Calculated properties

crystal & symmetry & method & calculated total extent of surface states into the band gap [eV] & calculated energy by which filled surface states extend into the bandgap [eV] & calculated intrusion of empty surface bands into the bulk gap [eV] \\
\hline
BeMg$_{2}$Te$_{4}$Zn & I$\bar{4}$ & a search for surface states (r2SCAN+rVV10) & 0.11 & 0.00 & 0.11 \\